{"formula": "C2TiY", "sg": "No. 194", "xc": "DFT (r2SCAN)", "electric field gradient V_zz at Y [×10²¹ V/m²]": -3.37, "electric field gradient asymmetry η at the yttrium nucleus": 0.00, "electric field gradient V_zz at Ti [×10²¹ V/m²]": -4.57, "electric field gradient asymmetry η at the titanium nucleus": 0.00, "magnitude of the Ti quadrupole coupling constant [MHz]": 27.3, "highest-frequency Ti NQR line [MHz]": 5.85}
{"formula": "MnNa2O2", "sg": "No. 15", "xc": "r2SCAN+U", "electron effective mass [m_e]": 0.41}